Computed values

Calculations on beryllium telluride (BeTe) [P42/mnm] with PET-OMat-S (machine-learned potential) yield a cell volume V of 191.3 Å³, a number of formula units Z of 4 and a volume per atom of 23.91 Å³.
With HSE06 hybrid DFT, we obtain for titanium(II) telluride (TiTe) [Pnma] a unit-cell volume (8 atoms) of 169.2 Å³.
Calculations on CaCO2(BF4)F [C2221] with r2SCAN meta-GGA yield a unit cell volume (Z = 4) of 614.0 Å³ and a volume per atom of 15.35 Å³.
With r2SCAN meta-GGA, we obtain for Ca2ZnPAs [Cmc21] a unit cell volume (20 atoms) of 457.6 Å³.
With r2SCAN+rVV10, we obtain for Na2Be4CP2 [I4/mmm] a volume of the unit cell (18 atoms) of 220.9 Å³.
With LAK, we obtain for vacancy-ordered double perovskite cesium hexabromotellurate(IV) a cell volume V of 1339 Å³, a number of atoms in the cell of 36 and a volume per atom of 37.19 Å³.
With DFT (PBE), we obtain for stannite Cu2CdSnSe4 [I-42m] a unit cell volume (16 atoms) of 404.5 Å³.
Calculations on GeCl3F3Si [C2/m] with r2SCAN+rVV10 yield a cell volume (32 atoms) of 721.2 Å³.
With HSE06+D3, we obtain for BaTeS [P21/m] a unit cell volume (6 atoms) of 199.4 Å³.
Calculations on NbSeSI2 [P-1] with HSE06+D3 yield a unit cell volume of 298.7 Å³ and a number of formula units Z of 2.
With r2SCAN meta-GGA, we obtain for Cs2ScCl5 [P4/mmm] a unit cell volume (8 atoms) of 283.7 Å³.
Calculations on HgGeTe [P3m1] with DFT-LDA yield a unit-cell volume of 75.24 Å³, a number of formula units Z of 1 and a volume per atom of 25.08 Å³.
Calculations on ZrNbCN [I41md] with r2SCAN meta-GGA yield a cell volume V (16 atoms) of 188.2 Å³ and a volume per atom of 11.76 Å³.
Calculations on HfZr4Au [P4/mmm] with HSE06 hybrid DFT yield a volume of the unit cell (6 atoms) of 132.8 Å³ and a volume per atom of 22.13 Å³.
With r2SCAN+U, we obtain for Li2MnV(P2O7)2 [P1] a cell volume of 258.7 Å³ and a number of atoms in the cell of 22.
Calculations on Ba2MgPt3Sn4 [P-4m2] with r2SCAN meta-GGA yield a unit-cell volume (Z = 1) of 250.3 Å³.
With MACE-MPA-0 (machine-learned potential), we obtain for Cr6RuIrN2 [P4/mmm] a unit cell volume of 108.1 Å³ and a number of atoms in the cell of 10.
With r2SCAN meta-GGA, we obtain for Hf8Ni4As3P [Cm] a unit cell volume of 537.8 Å³ and a number of formula units Z of 2.
With r2SCAN meta-GGA, we obtain for CsRbHBr [R3m] a volume of the conventional unit cell (hexagonal axes) of 450.6 Å³ and a number of formula units Z of 3.
Calculations on caesium hexafluoromanganate(IV) (Cs2MnF6) [Fm-3m] with PET-OMat-S (machine-learned potential) yield a volume of the unit cell of 768.1 Å³, a number of formula units Z of 4 and a volume per atom of 21.34 Å³.
With PET-OMAD-S (machine-learned potential), we obtain for FeSi-type OsSi [P213] a volume of the conventional unit cell of 106.7 Å³, a number of atoms in the cell of 8 and a volume per atom of 13.34 Å³.
With PET-OMAD-S (machine-learned potential), we obtain for MgCdO2 [P4/mmm] a volume of the conventional unit cell of 46.22 Å³, a number of formula units Z of 1 and a volume per atom of 11.55 Å³.
With MACE-MPA-0 (machine-learned potential), we obtain for NaYZr2O6 [Amm2] a volume of the unit cell of 291.2 Å³ and a number of formula units Z of 2.
Calculations on InGaTe2 [Pnma] with r2SCAN+rVV10 yield a unit cell volume of 1055 Å³ and a number of formula units Z of 8.